First-principles data

InZn5 (P4/mmm, tetragonal)
functional: DFT (r2SCAN)
plasma frequency: 9.86 eV
rms Fermi velocity: 14.7 ×10⁵ m/s
resistivity times mean free path: 7.85 ×10⁻¹⁶ Ω m²
lowest plasma frequency: 9.25 eV
highest plasma frequency: 10.15 eV
resistivity times mean free path along best axis: 7.59 ×10⁻¹⁶ Ω m²

hexagonal Co(0001) deposited on hexagonal WC(11-20)
functional: r2SCAN+rVV10
work of separation: 4.51 J/m²
shortest distance across: 1.90 Å
contact potential: 0.242 eV